Computed values

Sn–VO pair (threefold O site) in polar-phase HfO₂ for Δμ(O) = −2 eV by our DFT code (r2SCAN, Freysoldt) => trap depth Et for the first electron 2.98 eV, E_opt of the first trapped electron 4.36 eV, binding energy E_bind 0.151 eV
fourfold vacancy beside Sn in ZrO2 at Δμ(O) = −2 eV by VASP (PBEsol, Makov-Payne) => trap depth Et for the first electron 1.50 eV, E_relax for the first trapped electron 1.39 eV, effective Hubbard U of the defect -0.616 eV